Formula & Symmetry & Method & Vibrational entropy S_vib at T = 50 K [J/(mol K)] & Vibrational entropy S_vib at T = 100 K [J/(mol K)] & Vibrational entropy S_vib at T = 200 K [J/(mol K)] & Vibrational entropy S_vib at T = 298 K [J/(mol K)] & Vibrational entropy S_vib at T = 600 K [J/(mol K)] & Vibrational entropy S_vib at T = 1000 K [J/(mol K)] \\
\hline
Ti2Pt2InBi & I-42d, #122 & r2SCAN & 25.2 & 76.8 & 159.0 & 214.2 & 316.2 & 391.8 \\